PBEsol gives CrCdO6I (space group P312) a volume of the conventional unit cell of 109.0 Å³ and a number of formula units Z of 1. PBE gives Sc2InAl3N6 (space group Amm2) a volume of the unit cell (Z = 2) of 249.4 Å³ and a volume per atom of 10.39 Å³. HSE06+D3 gives Hf3S5Te (space group R3) a volume of the conventional unit cell (hexagonal axes) of 664.1 Å³ and a number of atoms in the cell of 27. r²SCAN gives CsHgBrI2 (space group P21/m) a conventional cell volume (10 atoms) of 470.7 Å³ and a volume per atom of 47.07 Å³. r²SCAN gives SrIn5 (space group Cmmm) a unit cell volume (Z = 2) of 332.1 Å³ and a volume per atom of 27.68 Å³. r²SCAN gives SnGe3Se2Te2 (space group Cm) a cell volume of 434.0 Å³ and a number of formula units Z of 2. PBEsol gives LaBiAl2O6 (space group R3) a unit cell volume (hexagonal axes, Z = 3) of 325.4 Å³. HSE06 predicts that NbIrCuAl (space group F-43m) has a cell volume of 232.7 Å³ and a number of formula units Z of 4. PBE predicts that Na2Ti2Sb2O (space group I4/mmm) has a conventional cell volume of 290.1 Å³, a number of formula units Z of 2 and a volume per atom of 20.72 Å³. r²SCAN predicts that Ni5Al2Si (space group I4/mmm) has a unit cell volume (16 atoms) of 177.3 Å³. r²SCAN predicts that CaSc2SiN4 (space group Cmcm) has a unit cell volume (32 atoms) of 378.2 Å³. r2SCAN+SOC gives TaNbPd (space group P4/nmm) a cell volume V of 101.5 Å³ and a number of formula units Z of 2. PET-OMat-S (machine-learned potential) gives InAlN2 (space group R3m) a cell volume (hexagonal axes) of 159.0 Å³ and a number of formula units Z of 3. LDA predicts that LaIn3 (space group Pm-3m) has a unit cell volume (Z = 1) of 100.3 Å³ and a volume per atom of 25.06 Å³. r2SCAN-L gives In3AsSeS (space group C2) a conventional cell volume (12 atoms) of 283.6 Å³ and a volume per atom of 23.63 Å³. r²SCAN gives KPdO6Br (space group P312) a cell volume (Z = 1) of 131.8 Å³ and a volume per atom of 14.65 Å³. HSE06 predicts that W3Pt6CoCu2 (space group Cmmm) has a unit cell volume of 346.2 Å³ and a number of formula units Z of 2. r2SCAN+rVV10 predicts that ZnInPS (space group R3m) has a unit cell volume (hexagonal axes) of 272.0 Å³, a number of atoms in the cell of 12 and a volume per atom of 22.67 Å³. vdW-DF-cx gives Bi2Ge3Se6 (space group R-3m) a unit cell volume (hexagonal axes, Z = 3) of 817.7 Å³. r²SCAN predicts that zinc-blende CdTe (space group F-43m) has a unit cell volume (8 atoms) of 282.0 Å³ and a volume per atom of 35.25 Å³. r²SCAN gives BAsO3 (space group Pna21) a unit cell volume of 273.8 Å³, a number of formula units Z of 4 and a volume per atom of 13.69 Å³. PBEsol gives Sc2YN3 (space group I4/mmm) a cell volume V of 147.8 Å³ and a number of formula units Z of 2. HSEsol predicts that Mg8Mo16O55Te (space group P1) has a unit-cell volume (Z = 1) of 1266 Å³. rev-vdW-DF2 predicts that GeBiSe3 (space group R-3) has a unit cell volume (hexagonal axes, 30 atoms) of 853.0 Å³.